Simulation summary

According to r2SCAN, a (110)-oriented surface of orthorhombic lanthanum aluminum oxide La₃AlO₆ [Cmc2₁, no. 36] (outermost layer O, subsurface La and O) has a specific surface energy of 0.89 J/m^2. At the r²SCAN+SOC level, the (101) surface of Sc2Sb [P4/nmm] (14.7 Å film) (remark: doubtful: it includes the strain energy of another functional's geometry) shows a specific surface energy of 1.54 J/m^2.